Computed values

When Zn<sub>6</sub>AuPd [P4/mmm] is calculated with r²SCAN, the colour CIELAB (L*) is 88, the colour CIELAB (a*) is 2, the colour CIELAB (b*) is 3 and the colour CIELAB (C*) is 3. When ZrHfO [P3m1] is calculated with r²SCAN, the colour CIELAB (L*) is 76, the colour CIELAB (a*) is 0.00, the colour CIELAB (b*) is 3 and the colour CIELAB (C*) is 3. When Mg2MoRh3 [P4/mmm] is calculated with r²SCAN, the colour CIELAB (L*) is 82, the colour CIELAB (a*) is 2, the colour CIELAB (b*) is 4 and the colour CIELAB (C*) is 5. When Zn<sub>3</sub>IrSr<sub>4</sub> [Pmm2] is calculated with r²SCAN, the colour CIELAB (L*) is 78, the colour CIELAB (a*) is 0.00, the colour CIELAB (b*) is 4 and the colour CIELAB (C*) is 4. We ran r²SCAN on MnPd2Pt5 [I4/mmm] and found that its colour CIELAB (L*) is 88, its colour CIELAB (a*) is -1, its colour CIELAB (b*) is 5 and its colour CIELAB (C*) is 5. We ran r²SCAN on In<sub>4</sub>Ni<sub>2</sub>Mg [R-3m] and found that its colour CIELAB (L*) is 79, its colour CIELAB (a*) is 3, its colour CIELAB (b*) is -7 and its colour CIELAB (C*) is 7. We ran r²SCAN on Ca3AlO [Pm-3m] and found that its colour CIELAB (L*) is 62, its colour CIELAB (a*) is -1, its colour CIELAB (b*) is -15 and its colour CIELAB (C*) is 15. We ran r2SCAN+U+rVV10 on CoCs<sub>2</sub>Br<sub>4</sub>Cl<sub>2</sub> [Immm] and found that its colour CIELAB (L*) is 35, its colour CIELAB (a*) is 0.00, its colour CIELAB (b*) is -23 and its colour CIELAB (C*) is 23. We ran r²SCAN on orthorhombic nickel monosilicide [Pnma] and found that its colour CIELAB (L*) is 77, its colour CIELAB (a*) is -4, its colour CIELAB (b*) is 4 and its colour CIELAB (C*) is 5. When GaMg<sub>2</sub>La [Cmcm] is calculated with r²SCAN, the colour CIELAB (L*) is 84, the colour CIELAB (a*) is 0.00, the colour CIELAB (b*) is -1 and the colour CIELAB (C*) is 1. We ran r²SCAN on Al<sub>2</sub>ZnNi<sub>2</sub> [P-3m1] and found that its colour CIELAB (L*) is 75, its colour CIELAB (a*) is 0.00, its colour CIELAB (b*) is 6 and its colour CIELAB (C*) is 6. We ran r²SCAN on IrZr<sub>2</sub>As [P2<sub>1</sub>/m] and found that its colour CIELAB (L*) is 74, its colour CIELAB (a*) is 1, its colour CIELAB (b*) is 1 and its colour CIELAB (C*) is 1. We ran r²SCAN on fluorite-type lanthanum dihydride and found that its colour CIELAB (L*) is 67, its colour CIELAB (a*) is -4, its colour CIELAB (b*) is 48 and its colour CIELAB (C*) is 48. When Hf2NiSi2 [C2/m] is calculated with r²SCAN, the colour CIELAB (L*) is 76, the colour CIELAB (a*) is 0.00, the colour CIELAB (b*) is 6 and the colour CIELAB (C*) is 6. When AgPd<sub>6</sub>Ba<sub>2</sub>Ge [C2/m] is calculated with r²SCAN, the colour CIELAB (L*) is 77, the colour CIELAB (a*) is 0.00, the colour CIELAB (b*) is 0.00 and the colour CIELAB (C*) is 0.00. When InAuCuTi [F-43m] is calculated with r²SCAN, the colour CIELAB (L*) is 69, the colour CIELAB (a*) is 7, the colour CIELAB (b*) is -8 and the colour CIELAB (C*) is 10. When BiIn<sub>7</sub> [I4/mmm] is calculated with r²SCAN, the colour CIELAB (L*) is 94, the colour CIELAB (a*) is 0.00, the colour CIELAB (b*) is 0.00 and the colour CIELAB (C*) is 0.00. When Pd<sub>3</sub>AgTe<sub>6</sub> [R3] is calculated with r2SCAN+rVV10, the colour CIELAB (L*) is 85, the colour CIELAB (a*) is -3, the colour CIELAB (b*) is 3 and the colour CIELAB (C*) is 4. When Ga<sub>2</sub>Au<sub>8</sub>Ca [C2/m] is calculated with r²SCAN, the colour CIELAB (L*) is 88, the colour CIELAB (a*) is -1, the colour CIELAB (b*) is 2 and the colour CIELAB (C*) is 2. We ran r²SCAN on AlZn<sub>2</sub>Fe<sub>5</sub> [I4/mmm] and found that its colour CIELAB (L*) is 82, its colour CIELAB (a*) is 0.00, its colour CIELAB (b*) is 5 and its colour CIELAB (C*) is 5. When RuV<sub>2</sub>B<sub>2</sub> [Cmmm] is calculated with r²SCAN, the colour CIELAB (L*) is 80, the colour CIELAB (a*) is 1, the colour CIELAB (b*) is 0.00 and the colour CIELAB (C*) is 1. We ran r²SCAN on Fe<sub>2</sub>B<sub>3</sub> [P6<sub>3</sub>/mmc] and found that its colour CIELAB (L*) is 76, its colour CIELAB (a*) is 2, its colour CIELAB (b*) is 5 and its colour CIELAB (C*) is 6. We ran r²SCAN on AlTa<sub>2</sub>Zr [P4mm] and found that its colour CIELAB (L*) is 79, its colour CIELAB (a*) is 1, its colour CIELAB (b*) is -4 and its colour CIELAB (C*) is 4. When VAlB [Cmcm] is calculated with r²SCAN, the colour CIELAB (L*) is 77, the colour CIELAB (a*) is 0.00, the colour CIELAB (b*) is 2 and the colour CIELAB (C*) is 2.